DFT results

Within rVV10, a 2D slab of VSe2H (bilayer, one layer rotated by 180°, Se directly above Se) is found to have an adhesion energy between the two layers of 0.338 J m⁻². Within rVV10, a 2D slab of SrH2S2 (2L, parallel, top-layer H over bottom-layer Sr) is found to have an adhesion energy between the two layers of 0.188 J m⁻². A 2D slab of LaFI2 (two monolayers in the same orientation, iodine above iodine) was studied in rev-vdW-DF2, where its adhesion energy between the two layers equals 0.133 J m⁻².